Simulation summary

1. YScAl2O6 (space group Imm2): PBEsol volume of the conventional unit cell 196.6 Å³, number of atoms in the cell 20
2. ScSi2 (space group Cmcm): PBEsol volume of the conventional unit cell 194.3 Å³, number of atoms in the cell 12
3. Sc2O2Se (space group P-3m1): r2SCAN volume of the conventional unit cell 71.59 Å³, number of formula units Z 1
4. Pd4S5F3 (space group Imm2): PBE volume of the conventional unit cell 479.8 Å³, number of formula units Z 2, volume per atom 19.99 Å³